Computed values

## ordered Rb₀.₅Na₀.₅InBr₂ in P2/m, No. 10
HSE06 results
bulk modulus K: 16 GPa